{"compound": "Mg17Zn11Al", "space_group": "Cm", "method": "r2SCAN", "V_zz at the Al nucleus [×10²¹ V/m²]": -0.36, "Al quadrupolar asymmetry parameter η_Q": 0.23, "magnitude of e²qQ/h at the Al site [MHz]": 1.27, "highest-frequency Al NQR line [MHz]": 0.378}
{"compound": "TiS3(10-1) on top of HfSe2(0001)", "method": "r2SCAN+rVV10", "interface separation energy [J/m2]": 0.305, "minimum distance across the interface d_min [Å]": 3.42, "interface dipole Δ [eV]": 0.0590}
{"compound": "strontium lanthanum telluride (SrLa2Te4)", "space_group": "No. 122", "method": "r2SCAN+rVV10 shifted to the HSE06 gap", "computed offset of the absorption onset above the band gap [eV]": 0.24, "direct optical absorption onset E_onset at 10 μm⁻¹ [eV]": 2.45, "absorption coefficient at 589 nm from direct transitions [per μm]": 0.68, "maximum theoretical PV efficiency for a 0.5-micrometer-thick absorber (direct absorption only) [%]": 18.7}
{"compound": "silver manganese selenide (Ag4MnSe4)", "space_group": "No. 121", "method": "r2SCAN", "V_zz at the Mn nucleus [×10²¹ V/m²]": -0.93, "Mn quadrupolar asymmetry parameter η_Q": 0.00, "magnitude of e²qQ/h at the Mn site [MHz]": 7.39, "highest-frequency Mn NQR line [MHz]": 2.22, "V_zz at the Se nucleus [×10²¹ V/m²]": 5.13, "Se quadrupolar asymmetry parameter η_Q": 0.09}
{"compound": "hafnium gold aluminum carbide (Hf4AuAlC2)", "space_group": "No. 187", "method": "r2SCAN", "calculated density [g/cc]": 12.1}
{"compound": "calcium tin sulfide (CaSn2S4)", "space_group": "No. 62", "method": "r2SCAN+rVV10", "second-order elastic constant C44 [GPa]": 16.9, "second-order elastic constant C55 [GPa]": 19.4, "second-order elastic constant C66 [GPa]": 14.7}
{"compound": "Nb4BC2", "space_group": "No. 63", "method": "r2SCAN", "hyperbolic bandwidth [eV]": 0.00, "average interband dielectric loss factor ε″ over the 800–2500 nm band": 42}
{"compound": "CoNiSi2", "space_group": "Pmc21", "system": "+0.5% biaxial strain in the (001) plane", "method": "PBEsol", "density of states within about 0.2 eV of the Fermi energy [states/eV per atom]": 0.337, "strain energy E_s [meV per atom]": 0.550, "average in-plane stress (tensile positive) [GPa]": 1.470}